1. Ag3 Au2 La2 [C2/m, monoclinic]: r2SCAN ratio of absorption cross-section to particle volume for a small sphere suspended in water at wavelengths of 400 to 700 nm 24 μm²/μm³, ratio of absorption cross-section to particle volume for a small sphere suspended in water at wavelengths of 700 to 1350 nm 6.5 μm²/μm³
2. As3 Sb1 Sn2 Zn2 [C2, monoclinic], (1 0 0)-oriented surface, terminated by a half-occupied layer of As, with ZnSn beneath, from the bulk band edges: r2SCAN+rVV10 VBM depth below vacuum 4.88 eV
3. Sc1 Se3 Si1 [R$\bar{3}$, rhombohedral], selenium vacancy (VSe), growth conditions most conducive to defect formation: r2SCAN+rVV10 with HSE06 band edges defect formation enthalpy with the Fermi energy at midgap 2.40 eV
4. Co1 La1 [R$\bar{3}$m, rhombohedral]: r2SCAN+rVV10 crystallographic density D$_x$ 6.52 g/cm^3
5. rhombohedral europium oxide fluoride: r2SCAN mean atomic volume 14.0 Å^3/atom
6. N1 Ta2 Zr1 [P4/nmm, tetragonal]: PBEsol + spin-orbit coupling temperature coefficient of resistivity at 300 K 0.37 % per K, electrical resistivity at 77 K 5.1 uOhm cm, resistivity of a 8 nm nanowire along the most favorable of the three axes at 300 K 39 uOhm cm, current-weighted electron mean free path at 300 K 4.3 nm, τ$_{Drude}$ (300 K) 8.5 fs, electronic thermal conductivity from the Wiedemann–Franz law at 300 K 23 W m-1 K-1
7. SrTiO3/LaAl0.75Sc0.25O3 on LaAl0.75Sc0.25O3(001): a dielectric-dependent hybrid + spin-orbit coupling (remark: this method failed a lab check: barrier for electrons) E$_c$(LaAl$_{0.75}$Sc$_{0.25}$O$_3$) - E$_c$(SrTiO$_3$) 2.164 eV
8. Ag1 Pd1 Rh1 Zr1 [Pmmm, orthorhombic]: HSE12 frequency of the lowest Γ-point optical mode (negative values denote imaginary frequencies) 116.6 1/cm
9. SnS$_2$ monolayer supported on IrO$_2$ (110): r2SCAN+rVV10 unrelaxed work of separation W$_{sep}$ 0.398 J m-2, vertical separation d$_z$ at the interface 2.23 Å, contact work function 6.02 eV, change in E$_{vac}$ after adding the 2D layer -0.161 eV
10. Mg1 S3 Ta6 [I4/mmm, tetragonal]: r2SCAN+rVV10 B$_0$ 100 GPa
11. AcMnIO6 [P312]: r2SCAN mean Mn spin magnetic moment including the spin polarization it induces 5 μB
12. La2 Ni3 Ru1 [R$\bar{3}$m, rhombohedral]: r2SCAN resistivity–mean free path product along the worst axis 18.4 ×10⁻¹⁶ Ω m²
13. Ba6 Pt2 Se1 [R3, rhombohedral]: r2SCAN C11 28.7 GPa, C12 12.2 GPa, C13 12.8 GPa, C33 40.0 GPa, C44 8.7 GPa, C14 -0.5 GPa
14. Ca1 Nb3 Se6 [P6$_3$/mcm, hexagonal]: r2SCAN width of the energy range where the principal components of Re ε differ in sign 0.10 eV, interband ε$_2$ averaged over 800–2500 nm 0.06
15. Cu1 Ni1 Zn2 [P4/mmm, tetragonal]: r2SCAN d$_{NN}$(Ni–Zn) 2.49 Å, d$_{NN}$(Cu–Zn) 2.58 Å
16. Ba1 Ga2 Sn1 Zn1 [Imm2, orthorhombic]: r2SCAN modulus of the zinc nuclear quadrupole coupling e²Qq/h 5.92 MHz, highest Zn NQR frequency 1.73 MHz, tin electric field gradient (V$_{zz}$) -15.0 ×10²¹ V/m², asymmetry parameter of the electric field gradient at Sn 0.35
17. post-perovskite CaPtO$_3$: r2SCAN clamped-ion dielectric permittivity ε(∞) 6.39, ionic dielectric constant ε$_{ion}$ 5.89, refr. index 2.53, birefringence Δn 0.478, reflectivity below the band gap 0.188, electronic polarizability volume 8.76 Å³ per formula unit
18. Ba1 Pt2 Si2 [C2/c, monoclinic]: r2SCAN DOS at E$_F$ 0.31 per eV per atom
19. Gd2MnFe2 [Immm]: LDA+U electronic DOS in a window of about ±0.2 eV centered on the Fermi energy 1.073 states/eV per atom, spin polarization near the Fermi level 2.49 %, maximum local spin moment 7.007 μB
20. B2 S6 Sn1 Sr1 [R$\bar{3}$, rhombohedral]: r2SCAN Sr c-axis RMS displacement at 298 K 0.115 Å, root mean square atomic displacement (Sr, ⊥ c, 298 K) 0.138 Å, Sn c-axis RMS displacement at 298 K 0.121 Å, root mean square atomic displacement (Sn, ⊥ c, 298 K) 0.097 Å, B c-axis RMS displacement at 298 K 0.129 Å, root mean square atomic displacement (B, ⊥ c, 298 K) 0.101 Å
21. glassy Si$_{0.89}$Al$_{0.11}$O$_x$N$_y$ (N/(N+O) = 0.39): r2SCAN+rVV10 (remark: a learned potential made the glass) harmonic phonon specific heat at 500 K 0.968 kJ/(kg K), harmonic phonon specific heat at 600 K 1.04 kJ/(kg K)
22. Cu6 Nb1 Ti5 [Immm, orthorhombic]: PBEsol formation enthalpy -0.05 eV per atom
23. Ag8 Au1 O64 Sc7 Se16 [C2/m, monoclinic]: HSE06 calculated fundamental gap including spin–orbit effects 1.60 eV
24. As2 Fe1 Hf4 Zr2 [Amm2, orthorhombic], uniaxial [010] strain of -2%: r2SCAN+SOC electronic DOS in a window of about ±0.2 eV centered on the Fermi energy 0.821 states/eV per atom